Crystal	Space group	System	Functional	Remark	Result
cubic TaN(100) on top of HgCdTe$_2$(001) [zincblende (100)]	-	-	r2SCAN+rVV10	this method failed a lab check: work of separation	work of separation (WoS) 0.86 J/m2
Sc$_4$AsP$_2$Te	Cmmm, orthorhombic	-	MACE-MPA-0 (machine-learned potential)	-	lowest optical phonon frequency at Γ (imaginary shown as negative) 92.18 cm-1
Cu$_4$C$_4$N$_4$SeS$_3$	R3m, rhombohedral	-	DFT-LDA	doubtful: it includes the strain energy of another functional's geometry	formation energy 0.15 eV atom⁻¹
Sr$_3$MgIr$_2$O$_9$	P$\bar{3}$m1, trigonal	-	r2SCAN meta-GGA	-	electric field gradient V$_{zz}$ at Mg -0.04 ×10²¹ V/m²
CaPdF$_6$	R$\bar{3}$, rhombohedral	-	r2SCAN meta-GGA	-	avg. Bader charge (Ca) 1.72 e; avg. Bader charge (Pd) 1.94 e; avg. Bader charge (F) -0.61 e
Hf2FeNi9	P4/mmm	-	r2SCAN meta-GGA	-	K$_0$ 202 GPa
NaLiB$_2$N$_2$H$_{10}$	P$\bar{1}$, triclinic	hydrogen vacancy defect, on the 2i (0.47, 0.59, 0.62) site	r2SCAN with HSE06 band edges	further charges may be stable	donor level (+1/0) above E$_v$ 3.50 eV; donor ionization energy (+1/0) 2.06 eV; acceptor ionization energy (0/-1) 5.02 eV; acceptor level (0/-1) below E$_c$ 0.54 eV
Cs$_3$OCl	Pnma, orthorhombic	holes	HSE06 with spin–orbit coupling	The holes are so heavy that they may hop rather than move in bands, which the calculation assumes	absolute Seebeck coefficient S(T = 600 K) at doping level N = 1e+18 cm⁻³ 823 uV/K; absolute Seebeck coefficient S(T = 600 K) at doping level N = 1e+19 cm⁻³ 625 uV/K; absolute Seebeck coefficient S(T = 600 K) at doping level N = 1e+20 cm⁻³ 426 uV/K; absolute Seebeck coefficient S(T = 600 K) at doping level N = 1e+21 cm⁻³ 228 uV/K
Ce$_2$N$_2$Se	P$\bar{3}$m1, trigonal	(0001)-plane biaxial strain: -2%	DFT (PBEsol)	-	lowest optical phonon frequency at Γ (imaginary shown as negative) 122.0 cm-1
Ti$_4$(CN$_2$)N$_4$	Immm, orthorhombic	-	r2SCAN meta-GGA	-	crystal density 3.83 g cm⁻³; formation energy with respect to competing phases 105 meV/atom; cohesive energy of the solid 6.35 eV atom⁻¹; density of states at the Fermi energy 0.32 per eV per atom
In$_2$GaI$_3$	Immm, orthorhombic	-	r2SCAN+rVV10	-	hull distance 94 meV/atom; cohesive energy of the solid 2.51 eV atom⁻¹; crystal density 4.88 g cm⁻³; formation energy with SOC -0.378 eV atom⁻¹
AgCuPdF$_6$	P4$_2$nm, tetragonal	-	r2SCAN+U	-	μ_Ag 0.33 μ_B; μ_Cu 0.77 μ_B; μ_Pd -1.01 μ_B